Computed values

Q: What does DFT (r2SCAN) give for MgZr3Zn2 (space group P4/mmm)?
A: The energy above the convex hull is 47 meV per atom, the cohesive energy is 3.80 eV per atom, the density of states at the Fermi energy is 0.28 per eV per atom, the Sommerfeld constant without mass enhancement is 3.90 mJ/(mol K²) and the D_calc is 6.09 g/cm³.

Q: What does PBEsol+DMFT give for Al4RhNi (space group I422)?
A: The linear specific heat coefficient γ is 5.988 mJ/(mol K²).

Q: What does DFT (r2SCAN) give for Fe2Pt (space group C2/m)?
A: The energy above the convex hull is 43 meV per atom, the cohesive energy is 5.21 eV per atom, the density of states at the Fermi energy is 0.61 per eV per atom, the Sommerfeld constant without mass enhancement is 4.35 mJ/(mol K²), the D_calc is 12.66 g/cm³ and the heat of formation with spin-orbit effects included is -0.202 eV per atom.

Task: estimate the r²SCAN+rVV10 result for HfLaON glass (28 at.% Hf, 9.8 at.% La, 45.4 at.% O and 16.8 at.% N) (remark: a learned potential made the glass).
Answer: phonon entropy at 300 K 2.69 k_B per atom and ZPE 62.7 meV per atom

Task: estimate the DFT (r2SCAN) result for Y3PdZn2 (space group P-3m1).
Answer: energy above the convex hull 9 meV per atom, cohesive energy 3.79 eV per atom, density of states at the Fermi energy 0.51 per eV per atom, Sommerfeld constant without mass enhancement 7.20 mJ/(mol K²) and D_calc 6.30 g/cm³

Task: estimate the DFT (PBEsol) result for zinc-blende HgTe.
Answer: linear CTE α_avg (300 K) 5.572 ppm/K, mode-averaged Grüneisen parameter at T = 300 K 0.598, constant-pressure heat capacity at 300 K 49.14 J/(mol K) and entropy S at T = 298.15 K 106.36 J/(mol K)
When it is measured, the linear thermal expansion coefficient is 4.6 10⁻⁶/K (300 K), the Grüneisen parameter is -1.2 (zincblende, low-temperature limit, from thermal expansion), the heat capacity is 53.8 J/(mol K) (300 K) and the standard entropy is 27 cal/(mol K) (298 K).

Q: What does PBEsol+DMFT give for YTiN2 (space group R-3m)?
A: The linear specific heat coefficient γ is 3.264 mJ/(mol K²).

Task: estimate the DFT (r2SCAN) result for Ti5Pd4In (space group Pmmm).
Answer: energy above the convex hull 52 meV per atom, cohesive energy 4.69 eV per atom, density of states at the Fermi energy 0.77 per eV per atom, Sommerfeld constant without mass enhancement 18.3 mJ/(mol K²) and D_calc 8.01 g/cm³